| compound | symmetry | system | theory | remark | result |
|---|---|---|---|---|---|
| ordered LaCoZn0.5Cd0.5 | #164 | - | PBEsol | - | ΔHf 0.0 eV/atom |
| Ga1 Ni4 Sb1 Zr2 | #164 | neutral Ga vacancy (V_Ga), 32-atom simulation cell, with respect to the elemental phases | PBEsol | - | formation enthalpy 3.5 eV |
| tetragonal iron platinum (001)/cubic lead sulfide (100) interface | - | - | r2SCAN+rVV10 | - | shortest nearest-neighbour distance across the interface 2.26 Å |
| ordered Cd0.2Zn0.8Te0.8Se0.2 | #44 | Zn vacancy (V_Zn), 4d site at (0, 0.4, 0.03) | r2SCAN+rVV10 with HSE06 band edges | further charges may be stable | (-2/-1) double acceptor level above the valence band 0.69 eV; (-2/-1) double acceptor level below the conduction band 1.34 eV |